tetragonal Hg8Mg (#139) by HSE -> cell volume (18 atoms) 437.1 Å³
monoclinic Mn3NiZn2O8 (#12) by r²SCAN+U -> cell volume 292.9 Å³, number of atoms in the cell 28